Calculated properties

Calculations on tetragonal HfNiRu2B (space group P4/mmm) with r2SCAN meta-GGA yield a Vzz(B) of 0.17 ×10²¹ V/m², a B-site field-gradient asymmetry parameter of 0.00, a modulus of the boron nuclear quadrupole coupling e²Qq/h of 0.167 MHz and a highest ν_NQR(B) of 0.083 MHz.
Calculations on orthorhombic Re2O5(SO4)2 (space group Pba2) with r2SCAN + spin-orbit coupling yield a valence-band spin-splitting energy of 6 meV, a conduction-band spin splitting Δc of 63 meV and a linear spin-splitting coefficient of the conduction band of 0.34 eV Å.
With r2SCAN with HSE06 band edges, we obtain for Zr on Y's site in RbYO2 (space group R-3m) (in the growth that favours it most) (remark: further charges may be stable) an E_form at the VBM (q = +1) of -3.35 eV and an E_form at the VBM (q = 0) of 1.25 eV.
Calculations on LaScGe (space group P4/nmm) with r2SCAN meta-GGA yield a G-modulus of 38.1 GPa, a tensile modulus of 95.3 GPa, a Poisson's ratio σ of 0.25, a mass density of 5.47 g cm⁻³, a bulk modulus of elasticity of 63.3 GPa and a universal anisotropy of 0.01.
With r2SCAN meta-GGA, we obtain for NdTa7O19 (space group P-6c2) (remark: without LO-TO splitting) a maximum zone-center phonon frequency (no LO-TO splitting) of 991 cm-1.
Calculations on the (010) surface of ScPdZn (space group Cmcm) (ending in half a plane of Zn over Pd) with r2SCAN meta-GGA yield a surface energy of 1.5 J/m².
With HSE06 hybrid DFT, we obtain for a corundum-type Ga2O3(0001) slab (Ga-terminated, with 3 O beneath, from the bulk band edges) a surface ionisation energy of 7.7 eV.
Calculations on triclinic Pd13P2 (space group P-1) with r2SCAN meta-GGA yield a bulk resistivity times mean free path along the axis where the product is largest of 24.1 ×10⁻¹⁶ Ω m².
Calculations on monoclinic VCoPt3 (space group C2/c) with r2SCAN meta-GGA yield a N(EF) of 0.71 per eV per atom.
Calculations on tetragonal Y5Zr4Co4 (space group I4/m) with r2SCAN meta-GGA yield a site-averaged Co spin moment (incl. induced contributions) of 0.83 μ_B.
With MACE-MPA-0 (machine-learned potential), we obtain for orthorhombic B3AlP3As (space group Amm2) (under 3 GPa pressure) (remark: without LO-TO splitting) a maximum zone-center phonon frequency (no LO-TO splitting) of 553 cm-1.
Calculations on hexagonal TiNb2AlB8 (space group P6/mmm) with r2SCAN meta-GGA yield a 2p orbital population per B atom (occupied states) of 2.6 and a barycentre of the filled part of the B 2p band referenced to the Fermi energy of -5.86 eV.
Calculations on orthorhombic SrGaAlTeSe3 (space group Aem2) (using the SrInAlTeSe3 cell parameters) with DFT (PBEsol) yield a frequency of the lowest Γ-point optical mode (negative values denote imaginary frequencies) of 43.67 cm-1, a one-third of the trace of the high-frequency dielectric tensor of 6.817 and a zero-frequency electronic refractive index (directional average) of 2.611.
Calculations on monoclinic InSbSeS2 (space group P2_1/m) with r2SCAN+rVV10 shifted to the HSE06 gap yield a calculated excess of the optical onset over the energy gap of 0.19 eV, a direct absorption onset at α = 10 μm⁻¹ of 2.02 eV and a theoretical maximum power conversion efficiency of a 0.5 μm thick solar cell from direct absorption of 21.6 %.
Calculations on orthorhombic MgCuAl4 (space group Cmcm) with r2SCAN meta-GGA yield a copper 3d density of states at the Fermi energy per eV per copper atom of 0.067 and an aluminum 3p density of states at the Fermi energy per eV per aluminum atom of 0.26.
With r2SCAN+rVV10, we obtain for amorphous Sb39Te39Ge22 (remark: a learned potential made the glass) a specific heat capacity in the harmonic approximation at 100 K of 0.178 J/(g K), a specific heat capacity in the harmonic approximation at 150 K of 0.199 J/(g K), a specific heat capacity in the harmonic approximation at 200 K of 0.208 J/(g K), a specific heat capacity in the harmonic approximation at 250 K of 0.212 J/(g K), a specific heat capacity in the harmonic approximation at room temperature of 0.214 J/(g K) and a specific heat capacity in the harmonic approximation at 400 K of 0.217 J/(g K).